According to DFT-r2SCAN, trigonal Al$_3$Mg (P3m1) has a rigidity modulus of 25 GPa and an elastic modulus of 67 GPa.

According to DFT-r2SCAN, orthorhombic rubidium chromate (Pnma) has a square root of the per-axis mean-square displacement (MSD) of Rb at 298 K of 0.143 Å, a square root of the per-axis mean-square displacement (MSD) of Cr at 298 K of 0.113 Å and a square root of the per-axis mean-square displacement (MSD) of O at 298 K of 0.164 Å.

According to DFT-r2SCAN, tetragonal CdSm$_2$Ge$_2$ (P4/mbm) has a Ge 4p orbital occupancy per atom of 3.1 and a Ge 4p-band center vs. E$_F$ (occupied states) of -2.59 eV.

At the DFT-r2SCAN level, tetragonal GaIn$_2$Hf$_9$ (P4/mmm) shows a colour parameter L* of 81, an a* (CIELAB colour) of 3, a CIELAB b* (+ yellow, − blue) of 5 and a CIE 1976 a,b chroma of 6.

According to r2SCAN shifted to the HSE06 gap, tetragonal double perovskite WCdSr$_2$O$_6$ (I4/m) has a direct absorption edge (α = 1 μm⁻¹) of 4.82 eV, a computed optical absorption onset relative to E$_g$ of 0.18 eV, a direct absorption edge (α = 10 μm⁻¹) of 4.94 eV, a direct absorption coefficient at 589 nm of 0.00 per μm and a photovoltaic efficiency limit of a 0.5 μm film from direct optical transitions of 0.0 %.

According to DFT-r2SCAN, MgMnRh4Ga2 (P4/mmm) has a Mn 3d projected DOS at the Fermi level (states/eV per Mn atom) of 0.38, a Rh 4d projected DOS at the Fermi level (states/eV per Rh atom) of 0.58, a Ga 4s projected DOS at the Fermi level (states/eV per Ga atom) of 0.033 and a Ga 4p projected DOS at the Fermi level (states/eV per Ga atom) of 0.15.

According to DFT-r2SCAN, LaHf2Ni9 (R-3m) has a principal EFG component V$_{zz}$ at the La site of 3.61 ×10²¹ V/m², a quadrupole asymmetry parameter for lanthanum of 0.00, an absolute value of eQV_zz/h at the lanthanum nucleus of 18.0 MHz, a highest zero-field quadrupole resonance frequency of the La nuclei of 3.85 MHz, a principal EFG component V$_{zz}$ at the Hf site of 7.61 ×10²¹ V/m² and a quadrupole asymmetry parameter for hafnium of 0.00.

At the r2SCAN+rVV10 level, C24H22O12P4Rb2 (P-1) shows an electron effective mass for density of states calculations of 7.8 m₀, an effective density of states in the conduction band at 300 K of 5.5e+20 cm⁻³, an energy separation to the next conduction band of 0.09 eV, a hole mass of 14 m₀, a DOS effective mass m*$_{DOS}$ (holes) of 8.7 m₀ and a VB effective density of states at 300 K of 6.5e+20 cm⁻³.

At the PBEsol+DMFT at 600 K with a fixed double counting, paramagnetic level, orthorhombic Cr$_3$GeC (Cmcm) (double counting: fixed, bands: pbesol, kelvin: 600) shows a paramagnetic DMFT band gap of 0.0 eV, a DMFT mass renormalization of 1.69, a Sommerfeld parameter γ per f.u. in dynamical mean-field theory (DMFT) of 24.2 mJ/(mol K²), a largest long-lived local moment along one axis in paramagnetic DMFT of 0.79 μ_B and a max. local √⟨m_z²⟩ (DMFT) of 2.11 μ_B.

At the r2SCAN with HSE06 band edges level, Sn on Sr's site in tetragonal SrSnO3 (I4/mcm) (in the growth that favours it most) (remark: further charges may be stable) shows a formation energy with the Fermi level at midgap of 0.30 eV.

At the DFT-r2SCAN level, cubic GaRhFeHf (100) (F$\bar{4}$3m) (terminated by HfGa over FeRh) shows a work function Φ of 3.74 eV.

According to r2SCAN+U, rhombohedral ordered Ga$_{0.5}$Al$_{0.5}$VO$_3$ (R3) has an E$_{form}$ of -2.61 eV atom⁻¹.

At the optPBE-vdW level, cubic InNi$_2$Ce (Fm$\bar{3}$m) shows a near-Fermi-level density of states (DOS, window half-width ≈ 0.2 eV) of 1.506 states/eV per atom and an average v$_F$ of 2.445 10⁵ m/s.

At the r2SCAN with HSE06 band edges level, V$_{\mathrm{S}}$ in orthorhombic In$_2$AuCuS$_4$ (Fmm2) (Wyck. 8c, x/a = 0, y/b = 0.25, z/c = 0.1) (remark: further charges may be stable) shows a trap level E$_t$ − E$_v$ (2+/0) of 0.65 eV and a trap depth E$_c$ − E$_t$ (2+/0) of 1.10 eV.

According to r2SCAN+rVV10, cubic BaF$_2$(111) covered by rhombohedral LaAlO$_3$(01$\bar{1}$2), fit 3 has a shortest distance across the interface of 2.08 Å.

At the DFT-HSE06 level, monoclinic GeTaF$_7$ (P2$_1$) shows an ε$_∞$ of 2.67, a real part of the refractive index of 1.63, an optical anisotropy Δn of 0.043, a reflectance in the transparent region below the gap of 0.058 and an electronic part of the polarisability (α$_{el}$) of 10.0 Å³ per formula unit.

According to DFT-r2SCAN, orthorhombic Au$_5$Pd$_4$ (Immm) has a plasma frequency of 5.92 eV, a r.m.s. Fermi speed of 7.43 ×10⁵ m/s, a resistivity–mean free path product (ρλ) of 11.5 ×10⁻¹⁶ Ω m², a minimum plasma frequency of 5.79 eV, a maximum plasma frequency of 6.11 eV and a ρ × λ (best axis) of 9.83 ×10⁻¹⁶ Ω m².

At the DFT-r2SCAN level, hexagonal Ni$_2$Si$_3$ (P6$_3$/mmc) shows an E$_{form}$ of -0.38 eV atom⁻¹.

According to DFT-r2SCAN, NaLiCdO2 (C2/m) (+1.5% biaxial strain in the (001) plane) has a lowest zone-center optical phonon frequency (negative if imaginary) of 49.97 cm⁻¹.

According to DFT-r2SCAN, monoclinic Sn$_2$Pt$_3$Ge$_2$ (C2/m) has an electronic density of states N(E$_F$) with SO coupling of 0.34 per eV per atom.

At the r2SCAN+rVV10 level, cubic C(100) covered by cubic GaAs(100) shows a shortest distance across the interface of 1.99 Å.

According to DFT-r2SCAN, orthorhombic Rh$_6$NiCr$_2$ (Fmmm) has a net magnetic moment μ of 0.22 μB/atom.

At the DFT-r2SCAN level, orthorhombic ordered Sn$_{0.5}$Ge$_{0.5}$O$_2$ (Cmmm) shows a D$_{calc}$ of 6.62 g/cm³, an energy relative to competing phases of 51 meV/atom and an E$_{coh}$ of 4.88 eV atom⁻¹.

According to isotropic Eliashberg theory in PBEsol, CaNbN2 (No. 166) has an isotropic Eliashberg T$_c$ of 19.3 K.